Ni2V2O7 (space group P2_1/c, #14) (at a temperature of 300 K) was studied in r2SCAN+U, where its median mean free path Λ of thermal energy carriers equals 71 nm, its median group velocity of heat-carrying phonons equals 3.4 km s⁻¹ and its thermal-conductivity-weighted median phonon lifetime equals 15 ps.
RbMgP (space group P4/nmm, #129) (at a temperature of 600 K) was studied in r2SCAN+rVV10, where its median mean free path Λ of thermal energy carriers equals 18 nm, its median group velocity of heat-carrying phonons equals 2.4 km s⁻¹ and its thermal-conductivity-weighted median phonon lifetime equals 6.4 ps.
Within r2SCAN+U, Ca2Mn3O8 (space group C2/m, #12) (at a temperature of 600 K) is found to have a median mean free path Λ of thermal energy carriers of 27 nm, a median group velocity of heat-carrying phonons of 4.0 km s⁻¹ and a thermal-conductivity-weighted median phonon lifetime of 5.5 ps.
EuAl3(BO3)4 (space group C2) (at 300 K) was studied in r²SCAN, where its median mean free path Λ of thermal energy carriers equals 7.4 nm, its median group velocity of heat-carrying phonons equals 3.1 km s⁻¹ and its thermal-conductivity-weighted median phonon lifetime equals 2.3 ps.